Calculated properties

WNbGeSi$_{3}$ [P4/mmm, tetragonal] | MS2 | unit cell volume (Z = 2) 171.7 Å³
Ni$_{5}$GaAs [P4/mmm, tetragonal] | HSE06 | unit cell volume (Z = 1) 83.05 Å³
Cd$_{6}$MgZnS$_{6}$Se$_{2}$ [Fmm2, orthorhombic] | r²SCAN | unit cell volume 1604 Å³ | number of atoms in the cell 64
GeSnO$_{3}$ [Amm2, orthorhombic] | r²SCAN | unit cell volume (10 atoms) 132.9 Å³ | volume per atom 13.29 Å³
tetragonal Fe$_{2}$As [P4/nmm, tetragonal] | GGA-PBE | unit cell volume 76.86 Å³ | number of formula units Z 2 | volume per atom 12.81 Å³
Nb6FeRu [Pm-3] | WC | unit cell volume (Z = 1) 130.2 Å³
SnSi$_{2}$ [I$\bar{4}$m2, tetragonal] | GFN1-xTB (tight binding) | unit cell volume (12 atoms) 301.6 Å³ | volume per atom 25.13 Å³
Mg$_{3}$Y$_{3}$RhCuZn [P$\bar{6}$2m, hexagonal] | GGA-PBEsol | unit cell volume (Z = 2) 375.7 Å³ | volume per atom 20.87 Å³